DFT results

[r²SCAN+D3(BJ)] tetragonal Nb3V3C5N (space group P4/mmm): volume of the conventional unit cell = 120.7 Å³, number of formula units Z = 1, volume per atom = 10.06 Å³